[r2SCAN] La-Ni-Pd compound La3NiPd3 [Imm2]: convex hull distance ΔE_hull = 47 meV per atom, energy of cohesion = 4.80 eV/atom, electronic DOS g(E_F) = 0.69 per eV per atom, bare electronic specific heat coefficient γ = 11.34 mJ/(mol K²), volumetric mass density = 7.99 g/cc
[r2SCAN] Ti-Cu-In compound TiCuIn [Cmcm]: convex hull distance ΔE_hull = 43 meV per atom, energy of cohesion = 3.83 eV/atom, electronic DOS g(E_F) = 0.47 per eV per atom, bare electronic specific heat coefficient γ = 3.36 mJ/(mol K²), volumetric mass density = 7.65 g/cc
[r2SCAN] Ti8Bi2Te (titanium bismuth telluride) [C2/m]: convex hull distance ΔE_hull = 79 meV per atom, energy of cohesion = 4.25 eV/atom, electronic DOS g(E_F) = 0.62 per eV per atom, bare electronic specific heat coefficient γ = 16.1 mJ/(mol K²), volumetric mass density = 7.46 g/cc, formation energy with SOC = -0.194 eV/atom
[r2SCAN] Ba-Ir-Zn compound BaIrZn3 [P4/nmm]: convex hull distance ΔE_hull = 0.0 meV per atom, energy of cohesion = 3.11 eV/atom, electronic DOS g(E_F) = 0.49 per eV per atom, bare electronic specific heat coefficient γ = 5.75 mJ/(mol K²), volumetric mass density = 7.56 g/cc, formation energy with SOC = -0.390 eV/atom
[r2SCAN] Ca3IrC4 (calcium iridium carbide) [C2/m]: convex hull distance ΔE_hull = 32 meV per atom, energy of cohesion = 5.77 eV/atom, electronic DOS g(E_F) = 0.24 per eV per atom, bare electronic specific heat coefficient γ = 4.56 mJ/(mol K²), volumetric mass density = 4.64 g/cc, formation energy with SOC = -0.281 eV/atom
[r2SCAN] Mn-Fe compound Mn3Fe13 [Amm2]: convex hull distance ΔE_hull = 76 meV per atom, energy of cohesion = 4.32 eV/atom, electronic DOS g(E_F) = 0.73 per eV per atom, bare electronic specific heat coefficient γ = 27.4 mJ/(mol K²), volumetric mass density = 7.65 g/cc
[r2SCAN] Ti-Ga-Al compound Ti5GaAl2 [I4/mmm]: convex hull distance ΔE_hull = 29 meV per atom, energy of cohesion = 4.57 eV/atom, electronic DOS g(E_F) = 0.92 per eV per atom, bare electronic specific heat coefficient γ = 17.36 mJ/(mol K²), volumetric mass density = 4.68 g/cc
[r2SCAN] Fe-Pd-Pt compound FePd6Pt5 [Immm]: convex hull distance ΔE_hull = 23 meV per atom, energy of cohesion = 4.91 eV/atom, electronic DOS g(E_F) = 1.00 per eV per atom, bare electronic specific heat coefficient γ = 28.3 mJ/(mol K²), volumetric mass density = 15.52 g/cc, formation energy with SOC = -0.103 eV/atom
[r2SCAN+rVV10] KU2Se6 (potassium uranium selenide) [Immm]: convex hull distance ΔE_hull = 0.0 meV per atom, energy of cohesion = 4.60 eV/atom, electronic DOS g(E_F) = 0.12 per eV per atom, bare electronic specific heat coefficient γ = 2.43 mJ/(mol K²), volumetric mass density = 6.73 g/cc, formation energy with SOC = -1.365 eV/atom
[r2SCAN] Sr-Rh-Zn-In compound SrRhZnIn [R3m]: convex hull distance ΔE_hull = 86 meV per atom, energy of cohesion = 3.21 eV/atom, electronic DOS g(E_F) = 0.75 per eV per atom, bare electronic specific heat coefficient γ = 7.12 mJ/(mol K²), volumetric mass density = 6.33 g/cc
[r2SCAN] V-Co-Rh compound VCoRh2 [P4/mmm]: convex hull distance ΔE_hull = 27 meV per atom, energy of cohesion = 5.37 eV/atom, electronic DOS g(E_F) = 0.61 per eV per atom, bare electronic specific heat coefficient γ = 5.72 mJ/(mol K²), volumetric mass density = 10.13 g/cc
[r2SCAN] NiCoSe4 (nickel cobalt selenide) [P2_1/c]: convex hull distance ΔE_hull = 12 meV per atom, energy of cohesion = 3.57 eV/atom, electronic DOS g(E_F) = 0.23 per eV per atom, bare electronic specific heat coefficient γ = 3.30 mJ/(mol K²), volumetric mass density = 6.81 g/cc
[r2SCAN] Y-Fe-Ga compound Y2Fe3Ga9 [Cmcm]: convex hull distance ΔE_hull = 50 meV per atom, energy of cohesion = 3.76 eV/atom, electronic DOS g(E_F) = 0.38 per eV per atom, bare electronic specific heat coefficient γ = 12.6 mJ/(mol K²), volumetric mass density = 7.13 g/cc
[r2SCAN+rVV10] Y4MgTe5 (yttrium magnesium telluride) [I4/m]: convex hull distance ΔE_hull = 90 meV per atom, energy of cohesion = 4.59 eV/atom, electronic DOS g(E_F) = 0.49 per eV per atom, bare electronic specific heat coefficient γ = 11.5 mJ/(mol K²), volumetric mass density = 5.94 g/cc, formation energy with SOC = -1.405 eV/atom
[r2SCAN] Sr2Cu3AgSb4 (strontium copper silver antimonide) [P-4m2]: convex hull distance ΔE_hull = 16 meV per atom, energy of cohesion = 3.33 eV/atom, electronic DOS g(E_F) = 0.32 per eV per atom, bare electronic specific heat coefficient γ = 7.5 mJ/(mol K²), volumetric mass density = 6.84 g/cc, formation energy with SOC = -0.498 eV/atom
[r2SCAN] Sr2Cu3AuGe4 (strontium copper gold germanide) [P-4m2]: convex hull distance ΔE_hull = 53 meV per atom, energy of cohesion = 3.81 eV/atom, electronic DOS g(E_F) = 0.38 per eV per atom, bare electronic specific heat coefficient γ = 9.1 mJ/(mol K²), volumetric mass density = 7.41 g/cc, formation energy with SOC = -0.396 eV/atom